First-principles data

Within rev-vdW-DF2, Se$_5$Sn$_2$TeZr (space group P3m1) is found to have a unit cell volume of 242.1 Å³, a number of formula units Z of 1 and a volume per atom of 26.90 Å³.
Within r2SCAN+U+rVV10, Br$_6$Cu$_2$NaPb (space group C2/c) is found to have a unit cell volume (40 atoms) of 1165 Å³.
Within vdW-DF3-opt2, V$_9$W$_2$ (space group C2/m) is found to have a unit cell volume (22 atoms) of 299.3 Å³ and a volume per atom of 13.60 Å³.
Within PBEsol, LuS$_2$ (space group C2/m) is found to have a unit cell volume of 250.6 Å³ and a number of atoms in the cell of 12.
AlGePo (space group R-3m) was studied in HSE06, where its unit cell volume (hexagonal axes) equals 556.9 Å³ and its number of formula units Z equals 6.
rock-salt SrS (space group Fm-3m) was studied in r2SCAN, where its unit cell volume equals 220.7 Å³, its number of atoms in the cell equals 8 and its volume per atom equals 27.59 Å³.
Within SevenNet-0 (machine-learned potential), titanium orthosilicate (space group P6$_3$) is found to have a unit cell volume (12 atoms) of 250.8 Å³ and a volume per atom of 20.90 Å³.
antifluorite sodium monoxide was studied in PBE0, where its unit cell volume (12 atoms) equals 166.8 Å³ and its volume per atom equals 13.90 Å³.